{"formula": "MgGa2Te4", "sg": "C2", "xc": "DFT (PBEsol)", "cell volume V (14 atoms) [Å³]": 440.3}
{"formula": "neodymium metaborate", "sg": "#15", "xc": "r2SCAN meta-GGA", "cell volume V [Å³]": 405.6, "number of atoms in the cell": 40, "volume per atom [Å³]": 10.14}
{"formula": "AlBP2", "sg": "#25", "xc": "rev-vdW-DF2", "cell volume V (Z = 4) [Å³]": 312.7, "volume per atom [Å³]": 19.54}
{"formula": "Rh2O3(II)-type gallium oxide", "xc": "r2SCAN meta-GGA", "cell volume V (Z = 4) [Å³]": 187.6, "volume per atom [Å³]": 9.380}
{"formula": "SrPdH2", "sg": "R-3m", "xc": "DFT (PBEsol)", "cell volume V (hexagonal axes) [Å³]": 199.0, "number of formula units Z": 3, "volume per atom [Å³]": 16.58}
{"formula": "V2CuGa", "sg": "Pmmm", "xc": "optPBE-vdW", "cell volume V [Å³]": 53.57, "number of atoms in the cell": 4}
{"formula": "K2Pb7", "sg": "P-3m1", "xc": "DFT (PBE)", "cell volume V [Å³]": 328.3, "number of formula units Z": 1}
{"formula": "Nb5Ga2Al", "sg": "#140", "xc": "r2SCAN meta-GGA", "cell volume V [Å³]": 546.6, "number of atoms in the cell": 32}
{"formula": "Cd3Zn2Se2Te3", "sg": "#44", "xc": "PET-OMAD-S (machine-learned potential)", "cell volume V (20 atoms) [Å³]": 582.6, "volume per atom [Å³]": 29.13}
{"formula": "Bi2MgTe4", "sg": "#12", "xc": "r2SCAN+rVV10", "cell volume V [Å³]": 1394, "number of formula units Z": 6, "volume per atom [Å³]": 33.19}
{"formula": "SiGe", "sg": "#186", "xc": "HSE06 hybrid DFT", "cell volume V [Å³]": 341.9, "number of formula units Z": 8}
{"formula": "CaHe2ZrF6", "sg": "#225", "xc": "r2SCAN meta-GGA", "cell volume V (40 atoms) [Å³]": 622.5}
{"formula": "zirconium monophosphide", "sg": "#225", "xc": "PET-OMAD-S (machine-learned potential)", "cell volume V [Å³]": 143.3, "number of formula units Z": 4}
{"formula": "AgZn2AlSe4", "sg": "#6", "xc": "r2SCAN meta-GGA", "cell volume V [Å³]": 190.9, "number of atoms in the cell": 8}
{"formula": "Sr5Si6", "sg": "Cmmm", "xc": "r2SCAN meta-GGA", "cell volume V [Å³]": 578.2, "number of atoms in the cell": 22}
{"formula": "tetragonal antiperovskite Li2HOCl", "xc": "rVV10", "cell volume V [Å³]": 58.15, "number of atoms in the cell": 5}